At the r²SCAN+U level, molybdenum pentoxide (Mo2O5) (space group C2/c, No. 15) shows a unit-cell volume of 846.7 Å³, a number of formula units Z of 8 and a volume per atom of 15.12 Å³. At the HSE06+D3(BJ) level, Pd1 S6 Ta2 (space group C2/m, No. 12) shows a conventional cell volume of 326.8 Å³ and a number of formula units Z of 2.